DFT results

Zr4CrZn3 (P4/mmm, No. 123) by DFT-r2SCAN -> interband ε2 (0.5 eV) 43, interband ε2 (0.75 eV) 36, interband ε2 (1 eV) 35, interband ε2 (1.25 eV) 26, interband ε2 (1.5 eV) 25, interband ε2 (2 eV) 22
CaLaY2Te4 (P2/m) by r2SCAN+rVV10 -> interband ε2 (0.5 eV) 39, interband ε2 (0.75 eV) 7.8, interband ε2 (1 eV) 3.3, interband ε2 (1.25 eV) 2.5, interband ε2 (1.5 eV) 2.6, interband ε2 (2 eV) 2.3
Ac4ThP5 (I4/m) by r2SCAN+rVV10 -> interband ε2 (0.5 eV) 3.4, interband ε2 (0.75 eV) 1.0, interband ε2 (1 eV) 0.61, interband ε2 (1.25 eV) 0.38, interband ε2 (1.5 eV) 2.1, interband ε2 (2 eV) 6.3
LaZnAs2 (P4/nmm) by DFT-r2SCAN -> interband ε2 (0.5 eV) 42, interband ε2 (0.75 eV) 28, interband ε2 (1 eV) 25, interband ε2 (1.25 eV) 16, interband ε2 (1.5 eV) 8.8, interband ε2 (2 eV) 5.6
Sc3AlO (Pm-3m) by DFT-r2SCAN -> interband ε2 (0.5 eV) 0.10, interband ε2 (0.75 eV) 7.3, interband ε2 (1 eV) 13, interband ε2 (1.25 eV) 13, interband ε2 (1.5 eV) 15, interband ε2 (2 eV) 26
Ba2RhPd3Bi4 (P-4m2) by r2SCAN+rVV10 -> interband ε2 (0.5 eV) 55, interband ε2 (0.75 eV) 35, interband ε2 (1 eV) 31, interband ε2 (1.25 eV) 19, interband ε2 (1.5 eV) 11, interband ε2 (2 eV) 8.1
BaNiSn (P21/c, No. 14) by DFT-r2SCAN -> interband ε2 (0.5 eV) 45, interband ε2 (0.75 eV) 35, interband ε2 (1 eV) 30, interband ε2 (1.25 eV) 23, interband ε2 (1.5 eV) 17, interband ε2 (2 eV) 12
CuAl (P4/mmm, No. 123) by DFT-r2SCAN -> interband ε2 (3 eV) 12, interband ε2 (5 eV) 5.2
AuZn5 (Cm, No. 8) by DFT-r2SCAN -> interband ε2 (3 eV) 15, interband ε2 (5 eV) 2.6
LaPdAl3 (I-4m2, No. 119) by DFT-r2SCAN -> interband ε2 (0.5 eV) 53, interband ε2 (0.75 eV) 41, interband ε2 (1 eV) 21, interband ε2 (1.25 eV) 18, interband ε2 (1.5 eV) 17, interband ε2 (2 eV) 17
MgAgAu14 (P4/mmm, No. 123) by DFT-r2SCAN -> interband ε2 (3 eV) 8.6, interband ε2 (5 eV) 4.5
MgPt5Te (P4/mmm, No. 123) by DFT-r2SCAN -> interband ε2 (0.5 eV) 51, interband ε2 (0.75 eV) 58, interband ε2 (1 eV) 53, interband ε2 (1.25 eV) 77, interband ε2 (1.5 eV) 66, interband ε2 (2 eV) 33
Y2Ag5Al5 (Pmmm, No. 47) by DFT-r2SCAN -> interband ε2 (0.5 eV) 41, interband ε2 (0.75 eV) 20, interband ε2 (1 eV) 15, interband ε2 (1.25 eV) 15, interband ε2 (1.5 eV) 16, interband ε2 (2 eV) 21
AgO (P42/mmc) by DFT-r2SCAN -> interband ε2 (0.5 eV) 16, interband ε2 (0.75 eV) 36, interband ε2 (1 eV) 10, interband ε2 (1.25 eV) 2.3, interband ε2 (1.5 eV) 0.74, interband ε2 (2 eV) 0.47
Ca2Pt4Sn3Sb (P-4m2) by DFT-r2SCAN -> interband ε2 (0.5 eV) 59, interband ε2 (0.75 eV) 46, interband ε2 (1 eV) 41, interband ε2 (1.25 eV) 32, interband ε2 (1.5 eV) 20, interband ε2 (2 eV) 13
Y3Pd2Ge3 (Cmcm, No. 63) by DFT-r2SCAN -> interband ε2 (3 eV) 11, interband ε2 (5 eV) 8.9
Ca2In5Sn5 (P-1, No. 2) by DFT-r2SCAN -> interband ε2 (3 eV) 9.8, interband ε2 (5 eV) 3.7
Sc4RhIr3 (I4/mmm, No. 139) by DFT-r2SCAN -> interband ε2 (3 eV) 6.3, interband ε2 (5 eV) 20
InGe6Se8 (R-3) by r2SCAN+rVV10 -> interband ε2 (3 eV) 11, interband ε2 (5 eV) 11
Zr5Co4Ru (P4/mmm) by DFT-r2SCAN -> interband ε2 (0.5 eV) 40, interband ε2 (0.75 eV) 30, interband ε2 (1 eV) 17, interband ε2 (1.25 eV) 15, interband ε2 (1.5 eV) 17, interband ε2 (2 eV) 17
Y6CSe5 (C2/m, No. 12) by DFT-r2SCAN -> interband ε2 (0.5 eV) 20, interband ε2 (0.75 eV) 10, interband ε2 (1 eV) 13, interband ε2 (1.25 eV) 11, interband ε2 (1.5 eV) 5.4, interband ε2 (2 eV) 2.7
ScPtGaSi (Amm2, No. 38) by DFT-r2SCAN -> interband ε2 (3 eV) 16, interband ε2 (5 eV) 10
Sc2RuPdGa4 (Amm2, No. 38) by DFT-r2SCAN -> interband ε2 (0.5 eV) 96, interband ε2 (0.75 eV) 39, interband ε2 (1 eV) 27, interband ε2 (1.25 eV) 24, interband ε2 (1.5 eV) 21, interband ε2 (2 eV) 15
Li2Pd3P (R-3m, No. 166) by DFT-r2SCAN -> interband ε2 (3 eV) 11, interband ε2 (5 eV) 5.1
Ni2MnAl (Fm-3m) by DFT-r2SCAN -> interband ε2 (0.5 eV) 6.6, interband ε2 (0.75 eV) 8.5, interband ε2 (1 eV) 9.2, interband ε2 (1.25 eV) 3.8, interband ε2 (1.5 eV) 5.6, interband ε2 (2 eV) 12
Mg2Au3Bi (P4/mmm) by DFT-r2SCAN -> interband ε2 (0.5 eV) 44, interband ε2 (0.75 eV) 38, interband ε2 (1 eV) 32, interband ε2 (1.25 eV) 35, interband ε2 (1.5 eV) 45, interband ε2 (2 eV) 19
EuFe2Si2 (I4/mmm, No. 139) by DFT-r2SCAN -> interband ε2 (3 eV) 12, interband ε2 (5 eV) 8.1
La3Pd4Ga2 (C2/m) by DFT-r2SCAN -> interband ε2 (3 eV) 12, interband ε2 (5 eV) 6.4
Hf3NiIr2GaAl2 (Amm2, No. 38) by DFT-r2SCAN -> interband ε2 (0.5 eV) 24, interband ε2 (0.75 eV) 20, interband ε2 (1 eV) 25, interband ε2 (1.25 eV) 33, interband ε2 (1.5 eV) 37, interband ε2 (2 eV) 22
Ag2Au3Sn2 (P-1, No. 2) by DFT-r2SCAN -> interband ε2 (0.5 eV) 53, interband ε2 (0.75 eV) 53, interband ε2 (1 eV) 43, interband ε2 (1.25 eV) 33, interband ε2 (1.5 eV) 29, interband ε2 (2 eV) 22
ZnGaSb2 (I-42d, No. 122) by r2SCAN+rVV10 -> interband ε2 (0.5 eV) 15, interband ε2 (0.75 eV) 8.7, interband ε2 (1 eV) 12, interband ε2 (1.25 eV) 8.4, interband ε2 (1.5 eV) 5.1, interband ε2 (2 eV) 1.9
YAuGa (P63/mmc) by DFT-r2SCAN -> interband ε2 (0.5 eV) 18, interband ε2 (0.75 eV) 19, interband ε2 (1 eV) 16, interband ε2 (1.25 eV) 20, interband ε2 (1.5 eV) 12, interband ε2 (2 eV) 15